DFT-PBEsol predicts that cubic Rb2WHgF6 (space group Fm-3m) has a cell volume (Z = 4) of 894.7 Å³.
DFT-PBE predicts that LaTiO3 (space group P3m1) has a unit-cell volume of 67.50 Å³ and a number of formula units Z of 1.